formula  space group  case  method  theoretical band gap [eV]
IrIn  C2/m  (010) surface, 4.4 Å film  HSE06  0.00
Sr5Fe3W2O15  I4/m  -  HSE06  0.00
ordered Cd0.5Hg0.5Te  P4/nmm  superlattice with a 2 + 2 repeat  HSE06  0.00
K3TlNp2Se6  C2/m  -  HSE06  1.14
Ni2Zr25Br48  R3m  -  HSE06  0.71
UO2(NO3)2·6H2O  Cmc21  -  HSE06  4.82
CaNi2Sb2  P4/nmm  -  r2SCAN  0.00
K3U4O12  R-3m  -  HSE06  2.92